crystal, symmetry, functional, remark, net moment [μB/formula unit]
LiCo2TeO6, P1, r²SCAN+U, -, 1.0
Cu2ZrCl6, #147, r²SCAN+D4, -, 0.00
MoAs23Te12Se24, #6, r²SCAN+rVV10, -, 0.00
Rb2KNp2O7, #2, r²SCAN+U, -, 0.00
H4FeNiO4, #10, HSE06, another spin order may be lower, 6.0
Zr2Co3Sn2, #115, r2SCAN, the magnetic order is undecided, 0.00
NaCuHfSe3, #63, r2SCAN, -, 0.00
YCr2SiP, #107, LDA, not the ground state, 2.04
HfSnF6, #225, r2SCAN, -, 0.00
Rh3NiGa2, #164, PBEsol+SOC, -, 1.21
BiSbBr6, P312, optB86b-vdW, -, 0.00
VNb2TaO8, #35, PBEsol, another spin order may be lower, 3.13
NbF4, #139, optB86b-vdW, -, 0.00
Cr3Ti4(PO4)6, P-1, r²SCAN+U, -, 0.00
YbVO4, #141, HISS, -, 1.00
SrAl2GeO6, P21, r2SCAN, -, 0.00